Mo3Ga(100) deposited on Sb2S3(100) by r2SCAN+rVV10 => shortest distance across the interface 2.34 Å, interfacial dipole shift -0.98 eV
Re(0001) deposited on CuGaS2(103) by r2SCAN+rVV10 => shortest distance across the interface 2.38 Å, interfacial dipole shift -0.112 eV
Nb3S4(10-10) deposited on cubic SrZrO3(110) by r2SCAN+rVV10 => shortest distance across the interface 1.93 Å, interfacial dipole shift 0.37 eV
Pnma Fe3C(110) on R-3m KNdS2(10-14) by r2SCAN+rVV10 => shortest distance across the interface 2.27 Å, interfacial dipole shift 1.33 eV
Imm2 Cu2SnTe3(101) on I4/mmm BaO2(001) by r2SCAN+rVV10 => shortest distance across the interface 1.92 Å, interfacial dipole shift 0.612 eV
V3B4(001) deposited on Ba3As2O8(0001), fit 2 by r2SCAN+rVV10 => shortest distance across the interface 2.20 Å, interfacial dipole shift 4.43 eV
Fm-3m Pt(111) on P63/mmc InGaO3(0001) by r2SCAN+rVV10 => shortest distance across the interface 2.01 Å, interfacial dipole shift -0.586 eV
LaZn5(10-10) deposited on ZnGeN2(120) by r2SCAN+rVV10 => shortest distance across the interface 2.27 Å, interfacial dipole shift -1.43 eV
BaPd(010) deposited on CuAlS2(101) by r2SCAN+rVV10 => shortest distance across the interface 2.41 Å, interfacial dipole shift -1.63 eV
Zn(0001) deposited on KErS2(0001), fit 2 by r2SCAN+rVV10 => shortest distance across the interface 3.38 Å, interfacial dipole shift 2.21 eV
P42/mnm FeF2(110) on P41212 SiO2(100) by r2SCAN+rVV10 => shortest distance across the interface 1.64 Å
Pd(111) deposited on CaZn2P2(0001) by r2SCAN+rVV10 => shortest distance across the interface 2.41 Å, interfacial dipole shift 1.25 eV